Computed values

Migration of the H interstitial in bixbyite yttrium(III) oxide (space group #206) (singly positive) was studied in r2SCAN meta-GGA, where its 3D migration barrier equals 0.93 eV.
Migration of the Na interstitial in fluorite-type calcium difluoride (singly positive) was studied in r2SCAN meta-GGA (remark: this method missed its lab check), where its 3D migration barrier equals 2.54 eV.
Within r2SCAN meta-GGA, migration of the Cu interstitial in θ-aluminium oxide (space group #12) (singly positive) is found to have a migration barrier height along [0 1 0] of 0.07 eV, a diffusion barrier in the (2 0 1̄) plane (upper limit) of 1.97 eV and an Em (3D, upper bound) of 2.39 eV.
Migration of the Ru interstitial in indium(III) phosphide (net charge 0, unpaired electrons: 2) was studied in RPA+ on HSE06's orbitals, where its 3D migration barrier equals 0.51 eV.
Migration of the Ca interstitial in aluminium arsenide (doubly positive) was studied in RPA+ on HSE06's orbitals, where its 3D migration barrier equals 1.56 eV.
Within HSE06 hybrid DFT, migration of the Ni interstitial in gallium(III) arsenide (net charge 0) is found to have a 3D migration barrier of 0.43 eV.
Migration of the Na interstitial in zinc blende boron nitride (singly positive) was studied in HSE06 hybrid DFT (remark: this method missed its lab check), where its 3D migration barrier equals 1.82 eV.
Migration of the Hf interstitial in zinc blende boron monoarsenide (net charge 0) was studied in RPA+ on r²SCAN's orbitals (remark: this method missed its lab check), where its 3D migration barrier equals 2.31 eV.
Within CCSD(T) embedded in RPA+, O migration by the vacancy mechanism in SrTiO3 (tetragonal, charge +2) (remark: not checked against measurements) is found to have an activation energy for one nearest-neighbor hop (2.77 Å) of 0.50 eV.
Migration of the S interstitial in aluminium nitride (doubly negative) was studied in r2SCAN meta-GGA (remark: r2SCAN's barrier changed by +0.35 eV from the smaller supercell to the larger, so it may not be converged in the cell's size; this method missed its lab check), where its migration barrier in the (0 0 1) plane equals 1.05 eV.
Within RPA+ on HSE06's orbitals, migration of the Pt interstitial in gallium(III) phosphide (net charge 0) is found to have a 3D migration barrier of 0.74 eV.
Within HSE06 on a learned potential's paths, migration of the Mg interstitial in Cd₇MgTe₈ (space group #216) (ion charge: 2, path: the easiest) is found to have a migration energy ΔEm of 0.67 eV.
Within r²SCAN on a learned potential's paths, Ga migration by the interstitial mechanism in MnGa4 (space group Im-3m) (path: the easiest) is found to have a migration energy ΔEm of 0.43 eV.
Migration of the Sn interstitial in ordered zinc blende GaInAs₂ (doubly positive) was studied in RPA+ on r²SCAN's orbitals (remark: In r2SCAN a form with the displaced host atom further from the guest, or the host further rearranged, lies up to 0.1 eV below the lowest compact form), where its migration barrier in the (0 0 1) plane equals 0.84 eV.
Within HSE06 hybrid DFT, migration of the Cr interstitial in bulk 2H-tungsten disulphide (space group #194) (singly positive, unpaired electrons: 5) is found to have a migration barrier in the (0 0 1) plane of 0.56 eV.
Sb migration by the vacancy mechanism in SiC (space group F-43m) (3C, on Si's site, paired with a vacancy of Si, charge +1, unpaired electrons: 2) was studied in HSE06 hybrid DFT, where its 3D migration barrier equals 6.44 eV and its maximum E_saddle among steps that move the dopant equals 5.53 eV.
Ga vacancy (V(Ga)) diffusion in NaTl-type GaLi (path: the easiest) was studied in r²SCAN on a learned potential's paths, where its migration energy ΔEm equals 1.06 eV.
Within r2SCAN meta-GGA, Au migration by the interstitial mechanism in TiO2 (space group P42/mnm) (rutile, charge +1) is found to have a migration barrier height along [0 0 1] of 0.70 eV and an Em (3D, upper bound) of 0.98 eV.
Within RPA+ on HSE06's orbitals, migration of the Cu interstitial in polar orthorhombic hafnium dioxide (singly positive) (remark: this method missed its lab check) is found to have an E_mig for diffusion along [0 0 1] of 1.18 eV.
Within CCSD(T) embedded in RPA+, migration of the Mg interstitial in α-quartz silicon dioxide (doubly positive) (remark: this method missed its lab check) is found to have an E_mig for diffusion along [0 0 1] of 0.09 eV.
Within r2SCAN meta-GGA, vacancy-assisted diffusion of substitutional Ni on Ta sites in WC-type tantalum mononitride (space group #187) is found to have a migration barrier in the (0 0 1) plane of 2.81 eV, a maximum E_saddle among steps that move the dopant of 1.55 eV and an Em (3D, upper bound) of 3.90 eV.
Within r²SCAN on a learned potential's paths, In vacancy (V(In)) diffusion in corundum-type indium sulphide (ion charge: 3, path: the easiest) is found to have a migration energy ΔEm of 1.16 eV.
Vacancy-assisted diffusion of substitutional Mg on Sc sites in bixbyite scandium(III) oxide (space group #206) (net charge -4) was studied in r2SCAN meta-GGA (remark: The guest and the vacancy have formal charges of one sign, so they may repel, and be kept together only by the definition), where its 3D migration barrier equals 2.37 eV and its maximum E_saddle among steps that move the dopant equals 1.93 eV.
Within r2SCAN meta-GGA, migration of the N interstitial in rhombohedral lithium metatantalate (space group #161) (triply positive) is found to have a migration barrier in the (0 0 1) plane of 0.84 eV and an Em (3D, upper bound) of 1.26 eV.